formula & system & theory & remark & result \\
\hline
non-crystalline Al$_{40}$O$_{60}$ & $\mathrm{Br_{i}}$ center & HSE06 & this method failed its lab check; a learned potential made the glass & standard deviation over sites of the transition level above valence band (+1/0) 0.18 eV; standard deviation over sites of the transition level above valence band (0/-1) 0.27 eV; standard deviation over sites of the transition level above valence band (+1/-1) 0.11 eV \\
non-crystalline Sc$_{40}$O$_{60}$ & $\mathrm{C_{O}}$ center & HSE06 & this method failed its lab check; a learned potential made the glass & standard deviation over sites of the transition level above valence band (+2/+1) 0.18 eV; standard deviation over sites of the transition level above valence band (+1/0) 0.26 eV; standard deviation over sites of the transition level above valence band (-1/-2) 0.27 eV; standard deviation over sites of the transition level above valence band (+2/0) 0.21 eV; standard deviation over sites of the transition level above valence band (+1/-1) 0.23 eV; standard deviation over sites of the transition level above valence band (0/-2) 0.30 eV \\
non-crystalline Si$_{33.33}$O$_{66.67}$ & electrons trapped by the film itself & HSE06 & this method failed its lab check; a learned potential made the glass; HSE06 spreads holes too much in silica; often metastable & standard deviation over sites of the transition level above valence band (0/-1) 0.20 eV \\
non-crystalline Hf$_{33.33}$O$_{66.67}$ & $\mathrm{Cl_{O}}$ center & HSE06 & this method failed its lab check; a learned potential made the glass; the carrier often lies away from the defect & standard deviation over sites of the transition level above valence band (+1/0) 0.51 eV; standard deviation over sites of the transition level above valence band (0/-1) 0.52 eV; standard deviation over sites of the transition level above valence band (+1/-1) 0.50 eV \\